Calculated properties

[r2SCAN meta-GGA] orthorhombic Ba2GaLaS5 [Pnma, #62]: computed band gap = 1.8 eV
[r2SCAN+SOC] tetragonal AlSbTi [P4/nmm, #129]: computed band gap = 0.0 eV
[PBEsol+DMFT] rhombohedral CoF6Mn [R-3, #148]: computed band gap = 3.1 eV
[r2SCAN meta-GGA] monoclinic B6CaO10 [P21/c, #14]: computed band gap = 6.5 eV
[HSE06 hybrid DFT] triclinic Cl8H2KNp [P-1, #2]: computed band gap = 2.6 eV
[DFT (PBEsol)] monoclinic CoFe4Mn3 [P2/m, #10], under 20 GPa: computed band gap = 0.0 eV
[PBEsol+DMFT] RbFeO6I [P312]: computed band gap = 0.4 eV
[BEEF-vdW] rhombohedral AuPtSrZn [R3m, #160], at the lattice parameters of SrPtCuZn: computed band gap = 0.0 eV
[r2SCAN+U+rVV10] trigonal CaCl6TlV [P312, #149]: computed band gap = 1.4 eV
[HSE06 hybrid DFT] orthorhombic Ag2Cs2Te4Zr [C222, #21]: computed band gap = 2.0 eV
[HSE06 hybrid DFT] MnAlB [C2/m], +1.2% biaxial strain in the (001) plane: computed band gap = 0.7 eV
[r2SCAN meta-GGA] cubic Mn2O7Y2 [Fd-3m, #227]: computed band gap = 1.8 eV
[HSE06 hybrid DFT] cubic Br8MnTl6 [Fm-3m, #225]: computed band gap = 3.0 eV
[HSE06 hybrid DFT] monoclinic F7HfY [P21, #4]: computed band gap = 9.2 eV
[AM05] tetragonal As2Pd4Sb2Zr3 [I-42m, #121], at the lattice parameters of Zr3Ni4Sb2As2: computed band gap = 0.0 eV
[HSE06 hybrid DFT] MgInCrS4 [Imma]: computed band gap = 2.5 eV
[DD-RSH-CAM with spin-orbit coupling] monoclinic Ag2Al2S3Se [C2, #5]: computed band gap = 3.5 eV
[HSE06 hybrid DFT] Li2UTa3N6 [C2/m]: computed band gap = 0.0 eV
[HSE06 hybrid DFT] In3GaSb4 [I-42m], -1% uniaxial strain along [110]: computed band gap = 0.3 eV
[HSE06 hybrid DFT] rhombohedral As2Co2O8Pb [R-3, #148]: computed band gap = 3.9 eV
[HSE06 hybrid DFT] tetragonal Ga2VZn [I-4m2, #119], ε = +2.4% along [001], all other strain components zero: computed band gap = 0.0 eV
[r2SCAN meta-GGA] orthorhombic CsCu2H3 [Cmcm, #63]: computed band gap = 1.8 eV
[r2SCANh] TlCu3Se2 [C2/m]: computed band gap = 0.8 eV
[HSE06 hybrid DFT] Tl2HgUBr6 [P1]: computed band gap = 2.8 eV